Simulation summary

1. C6H6AgN3O5 (P-1): r²SCAN+rVV10 theoretical Eg 2.01 eV
2. amorphous Al₂HfO₅, interstitial N atom (Nᵢ): HSE (remark: this method missed its lab check; a learned potential made the glass) standard deviation over sites of the vertical charge transition level above the VBM, charge +1 to 0 0.45 eV, standard deviation over sites of the vertical charge transition level above the VBM, charge 0 to +1 0.28 eV, standard deviation over sites of the vertical charge transition level above the VBM, charge 0 to -1 0.67 eV, standard deviation over sites of the vertical charge transition level above the VBM, charge -1 to 0 0.38 eV, standard deviation over sites of the vertical charge transition level above the VBM, charge -2 to -3 0.30 eV
3. GdAlO3 (Imma), (001) surface, ending in half a plane of O over O: r²SCAN specific surface energy 1.77 J m⁻²
4. Ta4Fe2N (Fd-3m): r²SCAN first-neighbor distance r(Ta–N) 2.17 Å, first-neighbor distance r(Ta–Fe) 2.51 Å
5. Ru₆ZrP₄ (P-6m2, hexagonal): r²SCAN shear modulus of elasticity 107 GPa, elastic modulus (E) 282 GPa, Poisson's coefficient ν 0.32, D_calc 9.08 g/cm^3, inverse volume compressibility 263 GPa, universal anisotropy 0.19
6. NbTbBa₂O₆ (I4/m, tetragonal): r²SCAN ab-plane hole mass 3.1 m₀, mh* along c 2.5 m₀
7. Cu₆IrNi (P4/mmm, tetragonal): r²SCAN formation energy 0.08 eV per atom
8. VSnMnF₆ (P-31c, trigonal): r²SCAN+U shifted to the HSE06 gap long-wavelength index of refraction 1.67, optical permittivity ε_opt 2.79, refractive index at 589 nm 1.71, double refraction at long wavelengths 0.010, double refraction for 589 nm light 0.012, V-number 23
9. cubic PrH₂ (111) deposited on tetragonal Ta₂Ni (211): r²SCAN+rVV10 work of separation 2.48 J m⁻², shortest nearest-neighbour distance across the interface 1.65 Å, Φ(PrH₂) − Φ(Ta₂Ni) -1.58 eV
10. MoLi₂SiN₄ (I-4, tetragonal): r²SCAN mean atomic volume 11.3 A^3/atom
11. Cu₃Zr₄ (I4/mmm, tetragonal): r²SCAN C11 172 GPa, C12 73.1 GPa, C13 101 GPa, C33 161 GPa, C44 62.5 GPa, C66 42.8 GPa
12. amorphous tin gallium oxide (Ga/(Sn+Ga) = 0.36): r²SCAN+rVV10 (remark: a learned potential made the glass) constant-volume specific heat (harmonic approximation, 100 K) 0.165 J/g·K, constant-volume specific heat (harmonic approximation, 150 K) 0.249 J/g·K, constant-volume specific heat (harmonic approximation, 200 K) 0.315 J/g·K, constant-volume specific heat (harmonic approximation, 250 K) 0.366 J/g·K, constant-volume specific heat (harmonic approximation, 300 K) 0.403 J/g·K, constant-volume specific heat (harmonic approximation, 400 K) 0.451 J/g·K
13. Cu₈Ni (I4/mmm, tetragonal): PBEsol+DMFT max. long-lived d moment (PM state) 0.092 Bohr magnetons, instantaneous d-shell moment (maximum over sites) 0.959 Bohr magnetons, quasiparticle mass enhancement 1.157
14. RhRuLa₂P₂O₂ (P-4m2, tetragonal): r²SCAN lanthanum 5d density of states at the Fermi energy per eV per lanthanum atom 0.093, lanthanum 4f density of states at the Fermi energy per eV per lanthanum atom 0.029, ruthenium 4d density of states at the Fermi energy per eV per ruthenium atom 0.26, rhodium 4d density of states at the Fermi energy per eV per rhodium atom 0.17, phosphorus 3p density of states at the Fermi energy per eV per phosphorus atom 0.17, oxygen 2p density of states at the Fermi energy per eV per oxygen atom 0.019
15. AsP₅ (Cm, monoclinic), P monovacancy (V_P), Wyckoff position 2a (0.04, 0, 0.49): DD-RSH-CAM trap level Et − Ev (−/0) 0.05 eV, trap depth Ec − Et (−/0) 0.67 eV
16. KSeO2Cl (P21/m): GGA-PBEsol (remark: doubtful) reciprocal of the direction-averaged inverse hole effective mass 0.779 m₀
17. Ca₄DyO₁₀B₃ (Cm, monoclinic): r²SCAN C11 182 GPa, C12 71.3 GPa, C13 86.0 GPa, C22 186 GPa, C23 72.3 GPa, C33 170 GPa
18. Tl3Sn2TaSe6 (C2/m), 119Sn Mössbauer spectrum: r²SCAN+rVV10 Sn Mössbauer isomer shift with respect to CaSnO₃ or SnO₂ 3.53 mm/s, quadrupole splitting (QS) at the Sn site 0.08 mm/s, electric field gradient Vzz at Sn -0.89 ×10²¹ V/m², asymmetry parameter η of the Sn EFG tensor 0.37
19. AgZnF3 (Pm-3m): r²SCAN m*_DOS (electrons) 0.44 m₀, effective density of states at the conduction band edge at 300 K 7.3e+18 cm^-3, hole effective mass mh* 1.3 m₀, hole density-of-states effective mass 8.4 m₀, effective density of states in the valence band at 300 K 6.1e+20 cm^-3, splitting of the top two valence bands 0.00 eV
20. Ga₂La₃Sr (Pmc2₁, orthorhombic): r²SCAN formation energy -0.45 eV per atom
21. CrTl₄Br₇ (C2/m, monoclinic): r²SCAN+U+rVV10 formation energy -0.92 eV per atom
22. Co₂₁Re₂B₆ (Fm-3m, cubic): r²SCAN total magnetic moment per atom 0.82 μB/atom
23. InZnTlBr₄ (P2₁/m, monoclinic): r²SCAN+rVV10 number of electrons in occupied 6s states per Tl atom 2.0, DOS-weighted average of E − E_VBM over occupied Tl 6s states -3.81 eV, number of electrons in occupied 6p states per Tl atom 0.8, number of electrons in occupied 3d states per Zn atom 10, DOS-weighted average of E − E_VBM over occupied Zn 3d states -6.14 eV, number of electrons in occupied 5s states per In atom 2.0
24. TaInMg₂O₆ (R3, rhombohedral), free carriers (electrons): HSE06 + SOC thermoelectric power at 600 K and a carrier density of 1e+18 cm⁻³ -697 μV/K, thermoelectric power at 600 K and a carrier density of 1e+19 cm⁻³ -499 μV/K, thermoelectric power at 600 K and a carrier density of 1e+20 cm⁻³ -303 μV/K, thermoelectric power at 600 K and a carrier density of 1e+21 cm⁻³ -129 μV/K